Simulation summary

Formula, Space group, Case, Functional, Remark, Result, lab value
chromium zinc boride Cr3ZnB, "P4mm, No. 99", -, r²SCAN, -, theoretical E_gap 0.00 eV, -
Al9Si2O16(BO3), "Cm, No. 8", (20-1) surface, r²SCAN, may be polar, surface formation energy 1.68 J/m^2, -
lanthanum copper oxide La4Cu2O, "I4/mmm, No. 139", -, r²SCAN, -, DOS at the Fermi level 0.88 per eV per atom, -
copper iodide CuI, "C2/m, No. 12", -, HSE06+D3(BJ), -, theoretical E_g (direct) 3.059 eV, CuI (F-43m): band gap 3.0 eV (approximate)
SnReS3Se, P3m1, -, r2SCAN+D3(BJ), without LO-TO splitting, maximum zone-center phonon frequency (no LO-TO splitting) 381 cm^-1, -
C8H16N2O6S, "C2/c, No. 15", -, r2SCAN+rVV10, -, energy spacing of the two uppermost valence bands 0.00 eV, -
SiGe2, "C222_1, No. 20", -, PET-OMAD-S (machine-learned potential), -, Debye temperature (elastic) 347.3 K, -
K5H4F, "R-3m, No. 166", -, SevenNet-0 (machine-learned potential), -, mean atomic volume 22.3 Å3/atom, -
C14H16N4S2Si, "P-1, No. 2", -, r2SCAN+rVV10, -, energy spacing of the two uppermost valence bands 0.09 eV, -
double perovskite Sm2NiMnO6, -, at T = 300 K, r2SCAN+U, -, κ_L along a in a single 100 nm grain 4.1 W m-1 K-1; lattice thermal conductivity κ_L of an individual 100 nm crystallite along the b axis 3.6 W m-1 K-1; intragrain lattice thermal conductivity along c for a grain size of 100 nm 4.3 W m-1 K-1, -
magnesium copper silicide Mg2Cu2Si3, "C2/m, No. 12", -, GGA-PBEsol, -, theoretical E_gap 0.00 eV, -
ordered Sr0.75Ca0.25ZrO3, "Pm, No. 6", -, GGA-PBEsol, -, optical absorption threshold at 10 per micron 4.279 eV; reflectance at 589 nm 15.03 %; index of refraction at 589 nm 2.266; optical constant k at λ = 589 nm 0.000; index of refraction at 193 nm 2.247; optical constant k at λ = 193 nm 1.526, -
BaAg2SiSeS3, P1, -, r²SCAN, -, "Pugh ratio (K/G) 2.35; compressional wave velocity 3.71 km/s; speed of sound (transverse waves) 1.93 km/s; mean acoustic wave velocity 2.16 km/s; Θ_D 223 K; κ_L,min 0.51 W m-1 K-1", -
Fe2RhAu, P4/mmm, -, r²SCAN, -, mean Bader effective charge Q_B of Fe 0.65 e; mean Bader effective charge Q_B of Rh -0.45 e; mean Bader effective charge Q_B of Au -0.84 e, -
holmium telluride Ho2Te5, "Cmcm, No. 63", -, r2SCAN+rVV10, -, reflectivity for light of wavelength 450 nm 32 %; reflectivity for light of wavelength 550 nm 32 %; reflectivity for light of wavelength 633 nm 55 %; reflectivity for light of wavelength 650 nm 57 %, -
intermetallic Pd6AgAu3, "P2_1/m, No. 11", -, r²SCAN, -, electronic density of states N(E_F) with SO coupling 0.84 per eV per atom, -
intermetallic BaMg2Au, "Cmcm, No. 63", -, vdW-DF-C09, doubtful, electronic density of states near the Fermi level (within about 0.2 eV) 0.509 states/eV per atom, -
intermetallic Nb5Ga2Al, "I4/mcm, No. 140", -, r²SCAN, -, C_abs/V of a small sphere in water (400–700 nm) 12 μm²/μm³; C_abs/V of a small sphere in water (700–1350 nm) 4.8 μm²/μm³, -
platinum titanium telluride PtTi2Te4, "P3, No. 143", -, r2SCAN+rVV10, -, ρ 6.89 g/cm³; cohesive energy (E_coh) 4.45 eV/atom; density of states at the Fermi energy 0.277 per eV per atom, -
intermetallic Th6TcPb2, "P-62m, No. 189", -, r²SCAN, -, imaginary part of the dielectric constant due to interband transitions at 3 eV 16; imaginary part of the dielectric constant due to interband transitions at 5 eV 8.3, -
(NH4)2MnCl4·2H2O, I-42m, -, r2SCAN+U+rVV10, -, distance to the convex hull 0.0 meV atom⁻¹; ρ 2.01 g/cm³, "(NH4)2MnCl4(H2O)2 (K2CuCl4(H2O)2 type, tetragonal, P42/mnm): density 1.913 g/cm³ (298 to 301 K, pycnometry)"
"tetragonal Si3Ge(110) [diamond structure (100)]/cubic SrTiO3(100) heterointerface, fit 2", -, -, r2SCAN+rVV10 with HSE06 band edges, -, valence band offset ΔE_v (positive if lower in SrTiO3) 2.76 eV; conduction band offset ΔE_c (positive if lower in SrTiO3) 0.251 eV, -
titanium chromium boride TiCr2B4, "Immm, No. 71", -, r²SCAN, -, enthalpy of formation -0.67 eV/atom, -
Ga2STe2, "Imm2, No. 44", -, SCAN, -, theoretical E_gap 1.72 eV, -